Computed values

## rhombohedral Ti$_{2}$IrCo in No. 166
DFT (LDA) results
DOS within ~0.4 eV of E$_{F}$: 1.017 states/eV per atom
largest on-site spin moment: 0.921 μ_B

## tetragonal Ba$_{2}$Rh$_{3}$IrSn$_{4}$ in No. 115, Cd incorporated on the Sn sublattice (Cd$_\text{Sn}$) (site 2 of 3), 1 out of 16
mBEEF results
DOS within ~0.4 eV of E$_{F}$: 0.589 states/eV per atom

## A15 elemental chromium, substitutional Mg (Mg$_\text{Cr}$) (12-fold site), 12.5% Mg-doped
BEEF-vdW results
DOS within ~0.4 eV of E$_{F}$: 0.933 states/eV per atom

## Ir3Pt in I4/mmm, Ni substituting for Pt, 1 in 8
DFT (PBEsol) results
DOS within ~0.4 eV of E$_{F}$: 1.106 states/eV per atom

## hexagonal Ta$_{2}$NbN$_{3}$ in No. 194, neutral Ta vacancy defect (Vac$_\text{Ta}$), 48-atom simulation cell
DFT (PBEsol) results
DOS within ~0.4 eV of E$_{F}$: 0.307 states/eV per atom

## cubic La$_{4}$Si$_{3}$ in No. 220
hybrid DFT (HSE06) results
DOS within ~0.4 eV of E$_{F}$: 0.322 states/eV per atom

## tetragonal MgLa$_{2}$GaN in No. 123
optPBE-vdW results
DOS within ~0.4 eV of E$_{F}$: 0.517 states/eV per atom

## orthorhombic triiron boride in No. 62
DFT (r2SCAN) results
DOS within ~0.4 eV of E$_{F}$: 0.469 states/eV per atom
spin polarisation of the electronic states near the Fermi level: -38.70 %
largest on-site spin moment: 2.736 μ_B

## EuCdSn in P63mc
DFT (r2SCAN) results
remark: doubtful
DOS within ~0.4 eV of E$_{F}$: 1.372 states/eV per atom

## hexagonal Sc$_{2}$HfZn$_{6}$ in No. 191, neutral antisite Sc on the Zn sublattice (Sc$_\text{Zn}$), 27-atom simulation cell
DFT (r2SCAN) results
DOS within ~0.4 eV of E$_{F}$: 0.553 states/eV per atom

## CrSbS2 in C2/m
DFT (r2SCAN) results
DOS within ~0.4 eV of E$_{F}$: 0.150 states/eV per atom
largest on-site spin moment: 2.840 μ_B

## orthorhombic TiNbAl$_{6}$ in No. 65
DFT (r2SCAN) results
DOS within ~0.4 eV of E$_{F}$: 0.305 states/eV per atom

## orthorhombic AgPSe in No. 62, biaxial ε$_{∥}$ = +0.8%, (001) plane
hybrid DFT (HSE06) results
DOS within ~0.4 eV of E$_{F}$: 0.066 states/eV per atom

## monoclinic Pd$_{3}$Au$_{4}$Cu in No. 12, neutral Pd vacancy defect (Vac$_\text{Pd}$) (next to 8 Au and 4 Pd), 32-atom simulation cell
DFT (r2SCAN) results
remark: doubtful: the average over energy may be far from the value at the Fermi level itself, and can even change the other way
DOS within ~0.4 eV of E$_{F}$: 0.422 states/eV per atom

## cubic Co$_{2}$NiAl in No. 225
TM results
DOS within ~0.4 eV of E$_{F}$: 0.789 states/eV per atom
spin polarisation of the electronic states near the Fermi level: -45.10 %
largest on-site spin moment: 1.157 μ_B

## orthorhombic Ba$_{3}$Sr$_{2}$Pd in No. 71, In incorporated on the Pd sublattice (In$_\text{Pd}$), 16.7% In-doped
hybrid DFT (HSE06) results
DOS within ~0.4 eV of E$_{F}$: 0.942 states/eV per atom

## rhombohedral SrAg$_{3}$Se$_{3}$ in No. 148
r2SCAN+SOC results
DOS within ~0.4 eV of E$_{F}$: 0.663 states/eV per atom

## 2H-TaS2 in P63/mmc
MN15-L results
DOS within ~0.4 eV of E$_{F}$: 0.601 states/eV per atom

## tetragonal Pd$_{9}$AgBi$_{2}$ in No. 123, under 4 GPa
DFT (PBEsol) results
DOS within ~0.4 eV of E$_{F}$: 0.630 states/eV per atom

## trigonal Ag$_{2}$Cu$_{4}$Au$_{3}$Sn$_{3}$ in No. 156
DFT (r2SCAN) results
DOS within ~0.4 eV of E$_{F}$: 0.232 states/eV per atom

## rhombohedral VMo$_{6}$ in No. 166, neutral Mo vacancy defect (Va$_\text{Mo}$) (next to 5 Mo and 3 V), 28-atom simulation cell
hybrid DFT (HSE06) results
DOS within ~0.4 eV of E$_{F}$: 0.498 states/eV per atom

## cubic WCrFeAl in No. 216
hybrid DFT (HSE06) results
DOS within ~0.4 eV of E$_{F}$: 0.502 states/eV per atom
spin polarisation of the electronic states near the Fermi level: -98.59 %
largest on-site spin moment: 1.953 μ_B

## rutile-type tungsten(IV) oxide
DFT (r2SCAN) results
DOS within ~0.4 eV of E$_{F}$: 0.270 states/eV per atom

## monoclinic ordered Al$_{0.5}$Ga$_{0.5}$ in No. 12, periodic 4/4 multilayer
SOGGA results
DOS within ~0.4 eV of E$_{F}$: 0.372 states/eV per atom